Simulation summary

| Formula | Space group | Functional | Result |
|---|---|---|---|
| Be$_{2}$SnP$_{2}$Se | I-4m2 | DFT-r2SCAN | cell volume 229.9 Å³; number of formula units Z 2 |
| InSbTe2 | R-3m | DFT-r2SCAN | conventional cell volume (hexagonal axes, 12 atoms) 385.0 Å³ |
| Ba$_{2}$Ti$_{2}$Te$_{5}$ | P2$_{1}$/m | DFT-r2SCAN | conventional cell volume 627.8 Å³; number of formula units Z 2 |
| Zn$_{3}$SeTe$_{2}$ | P3m1 | DFT-PBE | cell volume 165.0 Å³; number of atoms in the cell 6; volume per atom 27.50 Å³ |
| TaW3 | Immm | DFT-r2SCAN | unit cell volume (Z = 2) 130.6 Å³ |
| AgAuCdSiS4 | I-4 | DFT-HSE06 | volume of the unit cell 355.7 Å³; number of formula units Z 2 |
| In5AlNP5 | Cm | DFT-r2SCAN | cell volume V 550.6 Å³; number of atoms in the cell 24 |
| VCoCuGa | F-43m | DFT-r2SCAN | unit cell volume 193.0 Å³; number of atoms in the cell 16 |
| Ti$_{8}$Fe$_{6}$IrRh | I4/mmm | DFT-PBEsol | unit cell volume (Z = 2) 414.6 Å³ |
| Ag$_{5}$(HF$_{2}$)$_{2}$F$_{8}$ | C2/m | DFT-r2SCAN | unit cell volume (Z = 2) 491.3 Å³ |
| MoPt$_{2}$ | I4/mmm | DFT-r2SCAN | unit-cell volume (Z = 2) 91.26 Å³; volume per atom 15.21 Å³ |
| YHfNi | P4/nmm | r2SCAN+rVV10 | unit cell volume 127.4 Å³; number of formula units Z 2; volume per atom 21.24 Å³ |
| Ti$_{3}$ZnGa$_{2}$Al$_{4}$ | Cmmm | DFT-r2SCAN | cell volume V 305.0 Å³; number of atoms in the cell 20; volume per atom 15.25 Å³ |
| TlCuHfTe3 | P21/m | r2SCAN+rVV10 | unit cell volume (Z = 2) 344.3 Å³ |
| Ga$_{4}$Se$_{3}$S | P6$_{3}$mc | rev-vdW-DF2 | cell volume V 386.5 Å³; number of atoms in the cell 16 |
| In$_{2}$GeTe | I-42d | r2SCAN+D3(BJ) | conventional cell volume 516.0 Å³; number of atoms in the cell 16; volume per atom 32.25 Å³ |
| VRu$_{2}$Ga | Fm-3m | SCAN | conventional cell volume 210.4 Å³; number of atoms in the cell 16; volume per atom 13.15 Å³ |
| tau-Ni$_{23}$B$_{6}$ | - | DFT-r2SCAN | volume of the conventional unit cell 1104 Å³; number of atoms in the cell 116; volume per atom 9.520 Å³ |
| Ca$_{3}$Mg$_{4}$Sn$_{4}$ | Immm | r2SCAN+rVV10 | volume of the unit cell 575.5 Å³; number of formula units Z 2; volume per atom 26.16 Å³ |
| Ca$_{2}$Ga(CN$_{2}$)$_{2}$N | P2$_{1}$ | DFT-r2SCAN | unit cell volume (Z = 2) 263.4 Å³ |
| Mn$_{3}$Co$_{3}$Ga$_{2}$C | P4$_{2}$/mmc | DFT-r2SCAN | unit cell volume 209.7 Å³; number of formula units Z 2; volume per atom 11.65 Å³ |
| rock-salt MgSe | Fm-3m | DFT-PBEsol | unit cell volume 161.7 Å³; number of atoms in the cell 8; volume per atom 20.22 Å³ |
| cotunnite HfO$_{2}$ | - | DFT-HSE06 | unit cell volume 118.7 Å³; number of atoms in the cell 12 |
| LiCuGa$_{2}$S$_{4}$ | I-4 | DFT-r2SCAN | cell volume V 306.4 Å³; number of formula units Z 2 |